Computed values

revTPSS run on Ge4SSe3 (No. 123) finished: unit cell volume = 171.6 Å³, number of atoms in the cell = 8
DFT (r2SCAN) run on Mg5Ga (Cmmm) finished: cell volume V = 251.5 Å³, number of formula units Z = 2